Simulation summary

Calculations on GaIn3P3As (space group Pm) with r2SCAN meta-GGA yield a cell volume of 199.7 Å³, a number of formula units Z of 1 and a volume per atom of 24.97 Å³.

With r2SCAN+rVV10, we obtain for rhombohedral RbSbBr₆ (space group R3̄) a unit cell volume (hexagonal axes, Z = 3) of 780.5 Å³ and a volume per atom of 32.52 Å³.

With OFR2, we obtain for tetragonal Ti₂VAg (space group P4₂/mmc) a volume of the conventional unit cell (8 atoms) of 124.1 Å³ and a volume per atom of 15.51 Å³.

With DFT (PBEsol), we obtain for orthorhombic ordered Ba₀.₅Sr₀.₅TiO₃ (space group Amm2) a unit cell volume of 244.9 Å³ and a number of atoms in the cell of 20.

With DFT (PBEsol), we obtain for trigonal B₄NP₂Sb (space group P3m1) a volume of the unit cell of 93.81 Å³, a number of atoms in the cell of 8 and a volume per atom of 11.73 Å³.

Calculations on hexagonal TiN (space group P6₃/mmc) with PET-MAD-S 1.6 (machine-learned potential) yield a cell volume V of 37.81 Å³ and a number of formula units Z of 2.

With DFT (PBEsol), we obtain for orthorhombic TaVMn (space group Imma) a cell volume (Z = 4) of 163.6 Å³.

With DFT (PBEsol), we obtain for monoclinic Ni₂BeSi (space group P2₁) a unit cell volume (Z = 2) of 79.76 Å³.

Calculations on orthorhombic Sc₂ZnSe (space group Cmcm) with r2SCAN meta-GGA yield a unit cell volume (16 atoms) of 319.0 Å³.

With SevenNet-0 (machine-learned potential), we obtain for Hf2ZrSnSi4O16 (space group P-4m2) a unit cell volume (24 atoms) of 266.3 Å³.

Calculations on orthorhombic TaRuIrCo (space group Pmmm) with SevenNet-l3i5 (machine-learned potential) yield a cell volume of 57.12 Å³ and a number of atoms in the cell of 4.

Calculations on orthorhombic AgScAu₂Si₂ (space group Amm2) with DFT (PBEsol) yield a volume of the conventional unit cell of 203.4 Å³, a number of formula units Z of 2 and a volume per atom of 16.95 Å³.